Formula & Space group & Case & Functional & Result \\
\hline
BaIn2Te4 & P4/nbm & at 600 K & r2SCAN+rVV10 & κ$_L$ 0.80 W/m·K; lattice contribution to thermal conductivity in the isotopically pure limit 0.80 W/m·K; lattice thermal conductivity at a grain size of 100 nm 0.63 W/m·K; lattice thermal diffusivity α$_L$ 0.72 mm²/s; heat capacity at constant volume (C$_v$) 1.10 MJ/(m³ K); mode-heat-capacity-weighted average anharmonic linewidth as a percentage of frequency 4.0 \\
CaCN2 & R-3m & at 300 K & r2SCAN & phonon thermal conductivity along the a axis 16 W/m·K; phonon thermal conductivity along b 16 W/m·K; lattice thermal conductivity along the c axis 16 W/m·K \\
alpha-gadolinium pyrosilicate & - & T = 300 K & r2SCAN & phonon thermal conductivity along the a axis 1.8 W/m·K; phonon thermal conductivity along b 1.9 W/m·K; lattice thermal conductivity along the c axis 1.4 W/m·K \\
yttrium oxyorthogermanate & Pnma, orthorhombic & T = 300 K & r2SCAN & κ$_L$ 8.8 W/m·K; lattice contribution to thermal conductivity in the isotopically pure limit 8.8 W/m·K; lattice thermal conductivity at a grain size of 100 nm 4.9 W/m·K; lattice thermal diffusivity α$_L$ 3.6 mm²/s; heat capacity at constant volume (C$_v$) 2.43 MJ/(m³ K); mode-heat-capacity-weighted average anharmonic linewidth as a percentage of frequency 2.0 \\
EuTiO$_3$Cl & C2/m, monoclinic & T = 300 K & r2SCAN & phonon thermal conductivity along the a axis 3.7 W/m·K; phonon thermal conductivity along b 5.5 W/m·K; lattice thermal conductivity along the c axis 2.0 W/m·K \\
defect chalcopyrite cadmium thiogallate & I$\bar{4}$, tetragonal & T = 300 K & r2SCAN & phonon thermal conductivity along the a axis 7.3 W/m·K; phonon thermal conductivity along b 7.3 W/m·K; lattice thermal conductivity along the c axis 7.2 W/m·K \\
Ni2MnSnO6 & R3 & at 300 K & r2SCAN+U & κ$_L$ 17 W/m·K; lattice contribution to thermal conductivity in the isotopically pure limit 17 W/m·K; lattice thermal conductivity at a grain size of 100 nm 7.8 W/m·K; lattice thermal diffusivity α$_L$ 5.6 mm²/s; heat capacity at constant volume (C$_v$) 3.05 MJ/(m³ K); mode-heat-capacity-weighted average anharmonic linewidth as a percentage of frequency 1.1 \\
SrMnPF & P4/nmm & at 300 K & r2SCAN & κ$_L$ 8.4 W/m·K; lattice contribution to thermal conductivity in the isotopically pure limit 8.4 W/m·K; lattice thermal conductivity at a grain size of 100 nm 5.4 W/m·K; lattice thermal diffusivity α$_L$ 4.1 mm²/s; heat capacity at constant volume (C$_v$) 2.07 MJ/(m³ K); mode-heat-capacity-weighted average anharmonic linewidth as a percentage of frequency 1.1 \\
InAl$_2$Sb$_3$ & Cc, monoclinic & T = 600 K & r2SCAN+rVV10 & κ$_L$ 6.8 W/m·K; lattice contribution to thermal conductivity in the isotopically pure limit 6.8 W/m·K; lattice thermal conductivity at a grain size of 100 nm 2.8 W/m·K; lattice thermal diffusivity α$_L$ 5.2 mm²/s; heat capacity at constant volume (C$_v$) 1.32 MJ/(m³ K); mode-heat-capacity-weighted average anharmonic linewidth as a percentage of frequency 1.2 \\
BiMnVO$_5$ & P$\bar{1}$, triclinic & T = 600 K & r2SCAN+U & phonon thermal conductivity along the a axis 1.9 W/m·K; phonon thermal conductivity along b 1.6 W/m·K; lattice thermal conductivity along the c axis 2.0 W/m·K \\
ZnIn2Se4 & I-4 & at 300 K & r2SCAN+rVV10 & κ$_L$ 4.9 W/m·K; lattice contribution to thermal conductivity in the isotopically pure limit 4.9 W/m·K; lattice thermal conductivity at a grain size of 100 nm 2.8 W/m·K; lattice thermal diffusivity α$_L$ 3.3 mm²/s; heat capacity at constant volume (C$_v$) 1.48 MJ/(m³ K); mode-heat-capacity-weighted average anharmonic linewidth as a percentage of frequency 0.88 \\
CaGa$_2$P$_2$ & P6$_3$/mmc, hexagonal & T = 600 K & r2SCAN & phonon thermal conductivity along the a axis 5.0 W/m·K; phonon thermal conductivity along b 5.0 W/m·K; lattice thermal conductivity along the c axis 3.9 W/m·K \\
vanadyl pyrophosphate & Pbcn, orthorhombic & T = 600 K & r2SCAN+U & phonon thermal conductivity along the a axis 3.9 W/m·K; phonon thermal conductivity along b 3.9 W/m·K; lattice thermal conductivity along the c axis 3.4 W/m·K \\
Ca$_3$As$_2$P & P$\bar{6}$2m, hexagonal & T = 600 K & r2SCAN+rVV10 & phonon thermal conductivity along the a axis 2.2 W/m·K; phonon thermal conductivity along b 2.2 W/m·K; lattice thermal conductivity along the c axis 2.6 W/m·K \\
Sr$_6$UO$_8$ & Fm$\bar{3}$m, cubic & T = 300 K & r2SCAN+U & κ$_L$ 3.8 W/m·K; lattice contribution to thermal conductivity in the isotopically pure limit 3.8 W/m·K; lattice thermal conductivity at a grain size of 100 nm 2.4 W/m·K; lattice thermal diffusivity α$_L$ 1.9 mm²/s; heat capacity at constant volume (C$_v$) 2.02 MJ/(m³ K); mode-heat-capacity-weighted average anharmonic linewidth as a percentage of frequency 3.7 \\
Mg$_2$CdZnS$_4$ & I$\bar{4}$2m, tetragonal & T = 300 K & r2SCAN & phonon thermal conductivity along the a axis 11 W/m·K; phonon thermal conductivity along b 11 W/m·K; lattice thermal conductivity along the c axis 8.2 W/m·K \\